r2SCAN+rVV10 predicts that triclinic AuK₂SbCl₆ in P1 has a nearest neighbours (Au–Cl) of 2.28 Å, a nearest neighbours (Sb–Cl) of 2.48 Å and a nearest neighbours (K–Cl) of 3.07 Å.